formula & symmetry & theory & remark & result \\
\hline
Mg$_{2}$MoO$_{4}$ & #61 & r²SCAN+U & the magnetic order is undecided & magnetic moment per formula unit 2.00 μB \\
PbMnO(BO3) & Pnma & r²SCAN+U & - & net moment per formula unit 4.00 μB \\
TlGd4Al3Ta2O16 & C2/c & r²SCAN+rVV10 & the magnetic order is undecided & magnetic moment 0.00 μB/formula unit \\
ZrNi2Si3 & I4/mmm & GGA-PBEsol & - & net magnetic moment 0.00 μB per formula unit \\
Al2O3 & R-3 & r²SCAN & - & total magnetic moment per formula unit 0.00 Bohr magnetons \\
AgF (silver monofluoride) & #221 & PBE0 & - & magnetic moment 0.00 μB per formula unit \\
AgCs$_{2}$In$_{3}$Te$_{6}$ & #15 & r²SCANh & - & magnetic moment per formula unit 0.00 μB \\
Cl$_{12}$La$_{7}$Mn & #148 & r²SCAN+rVV10 & - & total spin moment 0.00 μB per formula unit \\
RaSi & #63 & r²SCAN & - & total magnetic moment per formula unit 0.00 μB \\
Ni3SO6 & R3 & GGA-PBE & not the ground state & magnetic moment 6.0 μB/formula unit \\
Ca$_{3}$InTe$_{4}$ & #221 & r²SCAN & - & net moment per formula unit 0.00 μB \\
SrMo2(PO4)3 & P-1 & r²SCAN+U & - & net magnetic moment 0.00 μB per formula unit \\
potassium blue bronze (K$_{3}$Mo$_{10}$O$_{30}$) & - & LAK & - & total spin moment 0.99 μB/formula unit \\
FeGa$_{5}$U & #123 & HSE06 & - & net moment per formula unit 0.01 μB \\
Ru$_2$PtCoAl$_2$ & P4mm & GGA-PBE & another spin order may be lower & net moment 2.41 μB/formula unit \\
C$_{2}$Cr$_{2}$N$_{3}$Ti$_{3}$ & #160 & GGA-PBEsol & another spin order may be lower & net magnetic moment 3.78 μB/formula unit \\
kesterite Ag$_{2}$GeS$_{4}$Zn & - & HSE06 & - & total spin moment per formula unit 0.00 μB \\
Ba2Mn2Ni8Be5SiAs4 & I4/mmm & r²SCAN & the magnetic order is undecided & total spin moment per formula unit 1.55 μB \\
ClFeLiO$_{6}$ & #149 & PBEsol+U+SOC & another spin order may be lower & net magnetic moment 2.02 μB/formula unit \\
Sr6Ga3O & Cmc21 & r²SCAN & - & net moment per formula unit 0.00 μB \\
FeNi$_{4}$Pt$_{3}$ & #71 & LDA & - & net moment per formula unit 6.73 μB \\
NiPt & #166 & AM05 & - & magnetic moment per formula unit 0.94 μB \\
AlCaSn$_{5}$ & #143 & r²SCAN & - & net moment per formula unit 0.00 μB \\
AsCd$_{2}$P & #14 & HSEsol & - & total magnetic moment per formula unit 0.00 Bohr magnetons \\